formula	symmetry	system	functional	remark	formation energy (EF = Eg/2) [eV]
Ba3SrSb2O9	P-1, #2	vacancy on the Ba sublattice, site 2i at 0.36 0.68 0.6, in the growth that favours it most	r²SCAN with HSE06 band edges	-	1.06
La2ScAlO6	P2_1/c, #14	Si replacing Al, in the growth that favours it most	r²SCAN with HSE06 band edges	further charges may be stable	-0.28